Task: estimate the DFT (PBEsol) result for RuSi in Pnma, No. 62.
Answer: mean formation energy of a set of vacancies 2.60 eV

Task: estimate the DFT (r2SCAN) result for La6MgSi2 in Immm.
Answer: mean formation energy of a set of vacancies 0.92 eV

Task: estimate the DFT (r2SCAN) result for Cu3Au-type Zr3In.
Answer: mean formation energy of a set of vacancies 2.26 eV

Q: What does DFT (r2SCAN) give for quaternary Heusler MnCoRhSn?
A: The mean formation energy of a set of vacancies is 1.01 eV.